{"compound": "SnGe9", "space_group": "R3m, no. 160", "method": "GFN1-xTB (tight binding)", "cell volume V (hexagonal axes) [Å³]": 752.4, "number of formula units Z": 3}
{"compound": "LiMnAs", "space_group": "P4/nmm", "method": "DFT (PBE)", "unit cell volume (6 atoms) [Å³]": 100.6}
{"compound": "Sn3As4", "space_group": "P-43m", "method": "DFT (PBE)", "cell volume V (7 atoms) [Å³]": 202.0}
{"compound": "CaMgS2", "space_group": "R-3m, no. 166", "method": "r²SCAN-L", "unit cell volume (hexagonal axes, 12 atoms) [Å³]": 238.8}
{"compound": "PtYAsO6", "space_group": "P-31c, no. 163", "method": "r2SCAN meta-GGA", "volume of the conventional unit cell [Å³]": 213.3, "number of formula units Z": 2}
{"compound": "Ni3Ru4Cu", "space_group": "P2/m, no. 10", "method": "HSE06 hybrid DFT", "cell volume [Å³]": 97.75, "number of formula units Z": 1}
{"compound": "Sc3BiS6", "space_group": "P2_1/m, no. 11", "method": "r²SCAN+D4", "unit cell volume (Z = 2) [Å³]": 414.8}
{"compound": "MnBa2O4", "space_group": "I4/mmm, no. 139", "method": "r²SCAN+U", "unit cell volume [Å³]": 204.7, "number of atoms in the cell": 14}
{"compound": "K3ZnF6", "space_group": "P-1", "method": "r2SCAN meta-GGA", "unit cell volume (Z = 1) [Å³]": 163.0}
{"compound": "Bi2Sb4SeTe8", "space_group": "Cm, no. 8", "method": "SevenNet-l3i5+D3(BJ) (machine-learned potential)", "unit cell volume (Z = 2) [Å³]": 947.3, "volume per atom [Å³]": 31.58}
{"compound": "AlCuNi", "space_group": "Imma, no. 74", "method": "EAM (force field)", "remark": "doubtful: it relaxed to a cell whose proportions differ from the given one's by over 8%", "cell volume V (Z = 4) [Å³]": 164.1}
{"compound": "Zn6ZrO8", "space_group": "Fm-3m", "method": "DFT (PBEsol)", "unit-cell volume (Z = 4) [Å³]": 642.5}
{"compound": "In2GaAl2P5", "space_group": "Cm", "method": "GFN1-xTB (tight binding)", "unit cell volume (20 atoms) [Å³]": 470.1}
{"compound": "ZnSc3C", "space_group": "Pm-3m, no. 221", "method": "AM05", "cell volume (Z = 1) [Å³]": 88.66}
{"compound": "Zr2HfS6", "space_group": "P-31m, no. 162", "method": "MACE-MPA-0+D3(BJ) (machine-learned potential)", "unit cell volume (Z = 1) [Å³]": 196.8, "volume per atom [Å³]": 21.87}
{"compound": "GaScSi2O7", "space_group": "C2", "method": "SevenNet-l3i5 (machine-learned potential)", "volume of the conventional unit cell [Å³]": 245.8, "number of formula units Z": 2}
{"compound": "AcAs", "space_group": "Fm-3m", "method": "r²SCAN+rVV10", "cell volume V [Å³]": 264.2, "number of atoms in the cell": 8}
{"compound": "Co2Ag3Al2", "space_group": "C2/m", "method": "DFT (PBEsol)", "conventional cell volume [Å³]": 195.5, "number of formula units Z": 2, "volume per atom [Å³]": 13.96}
{"compound": "pyrite PtP2", "method": "SevenNet-l3i5 (machine-learned potential)", "unit cell volume [Å³]": 190.6, "number of formula units Z": 4}
{"compound": "NiHf4", "space_group": "I4/mmm, no. 139", "method": "r2SCAN meta-GGA", "volume of the conventional unit cell (Z = 2) [Å³]": 195.7}
{"compound": "Au2Cs4PSb", "space_group": "Amm2, no. 38", "method": "DFT (PBEsol)", "volume of the conventional unit cell [Å³]": 591.5, "number of formula units Z": 2}
{"compound": "Mn7F16", "space_group": "C2/m, no. 12", "method": "r2SCAN meta-GGA", "cell volume V [Å³]": 601.2, "number of atoms in the cell": 46}
{"compound": "IrScLa", "space_group": "Pnma, no. 62", "method": "r2SCAN meta-GGA", "unit cell volume (12 atoms) [Å³]": 283.3}
{"compound": "CaFePN", "space_group": "P4/nmm", "method": "HSE06 hybrid DFT", "cell volume [Å³]": 105.5, "number of atoms in the cell": 8}
{"compound": "Al3AgTi2", "space_group": "R-3m, no. 166", "method": "r2SCAN meta-GGA", "volume of the unit cell (hexagonal axes, 18 atoms) [Å³]": 292.4}
{"compound": "MoCs3O3Cl3", "space_group": "R3, no. 146", "method": "HSE06 hybrid DFT", "conventional cell volume (hexagonal axes) [Å³]": 866.1, "number of formula units Z": 3}
{"compound": "ZnRhHfSc", "space_group": "P4mm, no. 99", "method": "DFT (PBEsol)", "unit-cell volume [Å³]": 68.58, "number of formula units Z": 1, "volume per atom [Å³]": 17.15}
{"compound": "TiGe3O8", "space_group": "P3m1, no. 156", "method": "DFT (PBEsol)", "remark": "doubtful", "volume of the conventional unit cell [Å³]": 260.6, "number of formula units Z": 1}
{"compound": "SiGe", "space_group": "Pmc2_1, no. 26", "method": "AM05", "unit-cell volume [Å³]": 258.1, "number of formula units Z": 6}
{"compound": "Ga2Sr3As4", "space_group": "C2/c, no. 15", "method": "r2SCAN meta-GGA", "cell volume V [Å³]": 974.9, "number of formula units Z": 4, "volume per atom [Å³]": 27.08}
{"compound": "GaZnYLa", "space_group": "Imm2, no. 44", "method": "MACE-MPA-0 (machine-learned potential)", "volume of the conventional unit cell (8 atoms) [Å³]": 198.8, "volume per atom [Å³]": 24.86}
{"compound": "ScCo2Ge", "space_group": "Fm-3m", "method": "r2SCAN meta-GGA", "unit cell volume [Å³]": 210.6, "number of formula units Z": 4}